## Au6Al2Ge in C2/m
r²SCAN results
theoretical band gap with spin-orbit coupling: 0.00 eV

## Zr2MnGe2 in C2/m
r²SCAN results
remark: metallic, and in good metals electrons carry most of the heat
bulk over shear modulus: 1.54
longitudinal sound speed: 5.69 km/s
transverse sound speed: 3.36 km/s
mean sound speed: 3.72 km/s
Debye temperature: 424 K
minimum lattice thermal conductivity: 1.0 W/(m K)

## Mg2Ag5Ga2 in C2/c
r²SCAN results
resistivity times mean free path along worst axis: 18.4 ×10⁻¹⁶ Ω m²

## weberite Ca2Sb2O7, at 300 kelvin
r²SCAN results
lattice thermal conductivity (a): 2.8 W/(m K)
lattice thermal conductivity (b): 3.4 W/(m K)
lattice thermal conductivity (c): 2.5 W/(m K)

## La2Rh4AgAs3 in C222
PBEsol results
density of states within about 0.4 eV of the Fermi level: 0.555 states/eV per atom

## MoTeS in R3m
r²SCAN+rVV10 results
remark: without LO-TO splitting
highest zone-center phonon: 417 cm-1

## Sr2SbI in R-3m
revTPSS results
hole mass (harmonic mean over directions): 0.516 m_e

## Zn2TiON2 in P21
r²SCAN results
volume: 12 Å³/atom

## Si2BAs in R3m, (01-12) surface
r²SCAN+rVV10 results
remark: may be polar
surface energy: 1.3 J/m2

## CoRh3Cu4Al8 in Imm2, +0.75% biaxial strain in the (001) plane
PBEsol results
volume: 13 Å³/atom

## Ag2PbSnBr6 in R-3
r²SCAN+rVV10 results
hole mass (in the ab plane): 0.54 m_e
hole mass (along c): 0.42 m_e

## Ba2MnTaO6 in I4/mmm
r²SCAN+U results
energy above hull: 2 meV/atom
density: 7.48 g/cm³
formation energy with spin-orbit coupling: -3.075 eV/atom

## SrPd2Ge2 in P4/nmm
r²SCAN results
nearest neighbours (Pd–Ge): 2.53 Å
nearest neighbours (Sr–Pd): 3.34 Å

## Ra2Cu2Cm2Ti2O11 in P4/mmm
r²SCAN+U results
electrons per atom (filled shells, Cu 3d): 9.2
band centre from the valence band top (filled shells, Cu 3d): -4.38 eV
electrons per atom (filled shells, Cm 6d): 1.1
band centre from the valence band top (filled shells, Cm 6d): -3.82 eV
electrons per atom (filled shells, Cm 5f): 7.1
band centre from the valence band top (filled shells, Cm 5f): -1.79 eV

## Ta2W3 in R-3m
r²SCAN-L results
volume: 17 Å³/atom

## ordered Cs1.5Na0.5ZnSn in Pm
r²SCAN results
electron effective mass: 0.80 m_e